{"compound": "SrBi2O6", "space_group": "P-31m", "method": "GGA-PBE", "volume of the conventional unit cell (9 atoms) [Å³]": 150.0, "volume per atom [Å³]": 16.67}
{"compound": "Au2SnBi2", "space_group": "P2_1/m", "method": "GGA-PBEsol", "volume of the conventional unit cell [Å³]": 260.0, "number of formula units Z": 2}
{"compound": "ZnPt2In", "space_group": "Pmm2", "method": "BLYP", "volume of the conventional unit cell [Å³]": 70.88, "number of formula units Z": 1, "volume per atom [Å³]": 17.72}
{"compound": "Ti2SeS", "space_group": "P-6m2", "method": "r2SCAN+D3(BJ)-ATM", "volume of the conventional unit cell [Å³]": 62.92, "number of formula units Z": 1, "volume per atom [Å³]": 15.73}
{"compound": "CdHf(CN2)3", "space_group": "P-6c2", "method": "r²SCAN", "volume of the conventional unit cell [Å³]": 326.0, "number of atoms in the cell": 22}
{"compound": "ordered InTa0.5Nb0.5O4", "space_group": "P2", "method": "GGA-PBEsol", "volume of the conventional unit cell (12 atoms) [Å³]": 145.0}
{"compound": "AlBN2", "space_group": "P-4m2", "method": "PET-MAD-S 1.6 (machine-learned potential)", "volume of the conventional unit cell (Z = 1) [Å³]": 32.14}
{"compound": "CsCdBiCl6", "space_group": "P312", "method": "r2SCAN+SOC", "volume of the conventional unit cell (9 atoms) [Å³]": 328.0}
{"compound": "Pb7S4Se3", "space_group": "R3m", "method": "RPBE", "volume of the conventional unit cell (hexagonal axes, Z = 3) [Å³]": 1235, "volume per atom [Å³]": 29.40}
{"compound": "CaTiCl6", "space_group": "R-3m", "method": "GGA-PBEsol", "volume of the conventional unit cell (hexagonal axes, 24 atoms) [Å³]": 865.9}
{"compound": "BaAuZn2Si", "space_group": "I4mm", "method": "HSE", "volume of the conventional unit cell [Å³]": 217.5, "number of atoms in the cell": 10}
{"compound": "Na2TaNbO6", "space_group": "R-3", "method": "SevenNet-l3i5 (machine-learned potential)", "volume of the conventional unit cell (hexagonal axes) [Å³]": 369.3, "number of formula units Z": 3}
{"compound": "MgMn5Ti(PO4)6", "space_group": "P1", "method": "r2SCAN+U", "volume of the conventional unit cell [Å³]": 457.7, "number of atoms in the cell": 37}
{"compound": "TaB6", "space_group": "P3m1", "method": "r²SCAN", "volume of the conventional unit cell [Å³]": 604.8, "number of formula units Z": 10, "volume per atom [Å³]": 8.640}
{"compound": "Sn3S2Se", "space_group": "Immm", "method": "rSCAN", "volume of the conventional unit cell [Å³]": 304.0, "number of atoms in the cell": 12}
{"compound": "C14 CaMg2", "method": "PBE0", "volume of the conventional unit cell [Å³]": 342.4, "number of atoms in the cell": 12}
{"compound": "BaPrAlO4", "space_group": "I4mm", "method": "r²SCAN", "remark": "doubtful: the cell isn't fully relaxed", "volume of the conventional unit cell (Z = 2) [Å³]": 186.2, "volume per atom [Å³]": 13.30}
{"compound": "Ti6MnFe14Si7", "space_group": "R-3", "method": "r²SCAN", "volume of the conventional unit cell (hexagonal axes) [Å³]": 937.4, "number of atoms in the cell": 84}
{"compound": "Ni15CuGe4", "space_group": "P4/mmm", "method": "r²SCAN", "volume of the conventional unit cell (Z = 1) [Å³]": 219.6}
{"compound": "CsRbNaAs", "space_group": "P6_3mc", "method": "GGA-PBEsol", "volume of the conventional unit cell (Z = 2) [Å³]": 296.1, "volume per atom [Å³]": 37.01}
{"compound": "BaSnH2Cl8", "space_group": "P-1", "method": "r2SCAN+rVV10", "volume of the conventional unit cell [Å³]": 308.3, "number of atoms in the cell": 12, "volume per atom [Å³]": 25.69}
{"compound": "GdNb2O6", "space_group": "P-1", "method": "r2SCAN+rVV10", "volume of the conventional unit cell [Å³]": 245.5, "number of formula units Z": 2, "volume per atom [Å³]": 13.64}
{"compound": "MgNi2O3", "space_group": "P-3m1", "method": "PET-OMat-S (machine-learned potential)", "volume of the conventional unit cell (Z = 1) [Å³]": 56.82}
{"compound": "ScZr2Al", "space_group": "I-4m2", "method": "r²SCAN", "volume of the conventional unit cell [Å³]": 168.9, "number of atoms in the cell": 8, "volume per atom [Å³]": 21.11}